Simulation summary

With r2SCAN, we obtain for Ta4VW (C2/m) a shortest Ta–neighbor distance in the first coordination shell of 2.757 Å and a maximum first-shell Ta–neighbour separation r_max of 3.343 Å.